{"formula": "diamond(100)/AuCu₃ interface", "xc": "r2SCAN with HSE06 band edges", "remark": "this method failed its lab check", "n-type SBH [eV]": 4.17, "p-type SBH [eV]": 1.12}
{"formula": "ZrC on GaP(001)", "xc": "r2SCAN with HSE06 band edges", "remark": "this method failed a lab check: a barrier's change between two contacts on one III–V crystal; this method failed a lab check: a barrier's change between two nitrides or other such compounds on Si or Ge", "n-type SBH [eV]": 0.97, "p-type SBH [eV]": 1.26}
{"formula": "Pm-3m LaMg(100) on I-4 ZnIn2Te4(100)", "xc": "r2SCAN+rVV10 with HSE06 band edges", "remark": "this method failed a lab check: a barrier's change between two metals on one substrate", "n-type SBH [eV]": 0.791, "p-type SBH [eV]": 0.655}
{"formula": "GaAs covered by amorphous HfO₂", "lab value": "the interface of GaAs with HfO2: valence band offset = 2.59 eV (GaAs's edge is the higher, film, HR-XPS core-level); the interface of HfO2 with GaAs: conduction band offset = 1.9 eV (in size)", "xc": "r2SCAN with hybrid band edges", "remark": "a learned potential made the glass; this method failed its lab check", "CBM of HfO₂ relative to GaAs [eV]": 2.20, "VBM of GaAs relative to HfO₂ [eV]": 2.80}
{"formula": "Fm-3m Rh(100) on Fm-3m LaN(100)", "xc": "r2SCAN+rVV10 with HSE06 band edges", "remark": "this method failed a lab check: a barrier's change between two metals on one substrate", "n-type SBH [eV]": -0.142, "p-type SBH [eV]": 0.784}
{"formula": "YbSi₂(112̄0) on hexagonal CdSe(101̄0)", "xc": "r2SCAN+rVV10 with HSE06 band edges", "remark": "this method failed a lab check: a barrier's change between two metals on one substrate", "n-type SBH [eV]": 0.402, "p-type SBH [eV]": 1.06}
{"formula": "AlAs(001)/Sn interface", "xc": "r2SCAN with HSE06 band edges", "remark": "this method failed a lab check: a barrier's change between two contacts on one III–V crystal; this method failed a lab check: a barrier's change between two nitrides or other such compounds on Si or Ge", "n-type SBH [eV]": 0.70, "p-type SBH [eV]": 1.30}
{"formula": "Fm-3m Ag(111) on I41/amd TiO2(101)", "lab value": "Ag on TiO2: Schottky barrier for electrons = 0.9 eV (approximate, after annealing in air at 250 C for 1 h, I-V)", "xc": "r2SCAN+rVV10 with HSE06 band edges", "remark": "this method failed a lab check: a barrier's change between two metals on one substrate", "n-type SBH [eV]": 0.152, "p-type SBH [eV]": 3.44}
{"formula": "Im-3m Ta(100) on I41/a BaAu2O4(100), fit 2", "xc": "r2SCAN+rVV10 with HSE06 band edges", "remark": "this method failed a lab check: a barrier's change between two metals on one substrate", "n-type SBH [eV]": 0.632, "p-type SBH [eV]": 2.37}
{"formula": "ScSe on 4H-SiC(0001)", "xc": "r2SCAN with HSE06 band edges", "remark": "this method failed its lab check", "n-type SBH [eV]": 1.37, "p-type SBH [eV]": 1.76}
{"formula": "I41md NbP(001) on I4/m Ga2Te5(101)", "xc": "r2SCAN+rVV10 with HSE06 band edges", "remark": "this method failed a lab check: a barrier's change between two metals on one substrate", "n-type SBH [eV]": 1.10}
{"formula": "WTe₂(001) on LuNiSb(110)", "xc": "r2SCAN+rVV10 with HSE06 band edges", "remark": "this method failed a lab check: a barrier's change between two metals on one substrate", "n-type SBH [eV]": 0.40, "p-type SBH [eV]": -0.05}